First-principles data

Calculations on NbSnSSe3 [P3m1, No. 156] with rVV10 (remark: doubtful: it relaxed to a cell whose proportions differ from the given one's by over 8%) yield a cell volume (6 atoms) of 145.1 Å³ and a volume per atom of 24.18 Å³.

Calculations on Ba2Zn2Sn [C2/c] with HSE06 hybrid DFT yield a unit-cell volume (20 atoms) of 624.3 Å³ and a volume per atom of 31.22 Å³.

Calculations on NiAu2In [P4/mmm, No. 123] with GGA-PBEsol yield a unit-cell volume (Z = 1) of 64.99 Å³.

Calculations on SiS2 [P2_1/c, No. 14] with r²SCAN+rVV10 yield a unit cell volume of 274.6 Å³, a number of formula units Z of 4 and a volume per atom of 22.88 Å³.

Calculations on La2AsSe [P4/mmm] with GGA-PBEsol yield a unit cell volume (Z = 1) of 111.4 Å³ and a volume per atom of 27.84 Å³.

Calculations on ScPtGa [P-62m, No. 189] with r2SCAN meta-GGA yield a unit cell volume (Z = 3) of 155.2 Å³.

Calculations on AlBSb2 [P3m1, No. 156] with r2SCAN meta-GGA yield a unit cell volume of 284.3 Å³ and a number of formula units Z of 3.

Calculations on BaCuAs [P6_3/mmc, No. 194] with r²SCAN+rVV10 yield a cell volume (Z = 2) of 148.2 Å³ and a volume per atom of 24.70 Å³.